r2SCAN, from the Fermi surface predicts that Ir4ZnB3 (Pmmm) has a ⟨ħω_p⟩ of 5.37 eV.
r²SCAN gives LiTlSe (P4/nmm) a ρ of 6.58 g/cm^3, an energy above the convex hull of competing phases of 33 meV atom⁻¹ and a crystal binding energy relative to isolated atoms of 2.97 eV/atom.
r2SCAN+rVV10 predicts that Cs₂HgS₂ (Pbam) has a dn_avg/dP of 42.87 10⁻³ per GPa, a largest stress-optical coefficient of 26.78 per TPa, a max. AOFM for longitudinal acoustic waves of 83.35 10⁻¹⁵ s³/kg and a maximum Brillouin figure of merit n⁷p²/(ρv) of 931 10⁻⁹ m² s/kg.
r²SCAN gives LaPd5Au2 (P4/mmm) a ΔH_f of -0.44 eV/atom.
GGA-PBEsol gives YGaN₂ (P3m1) a lowest zone-center optical phonon frequency (negative if imaginary) of 119.0 cm^-1.
r2SCAN+rVV10 predicts that Na4AgAuBi2 (P-6m2) has a mean atomic volume of 26.2 Å³/atom.
HSE gives PuAsSe (P4/nmm) a total magnetic moment per atom of 0.00 μB/atom.
r2SCAN+rVV10 gives RbFeCl₃ (Amm2) a ΔH_f of -1.66 eV/atom.
HSE predicts that CsSc₂AsS₂ (P3̄m1) has a calculated electronic band gap of 0.81 eV.
PBEsol, from the optical spectrum predicts that Y₂CuO₂ (I4/mmm) (wavelength: 555, thickness: 200) has a free-carrier plasma energy of 3.75 eV.
GGA-PBE predicts that CsCrSe₂ (R3̄m) has a mean atomic volume of 26.7 Å³/atom.
LDA predicts that Sc₅AlN₆ (C2/m) (remark: doubtful: the gap is so narrow that the bands may be crossed or inverted) has a calculated electronic band gap of 0.06 eV.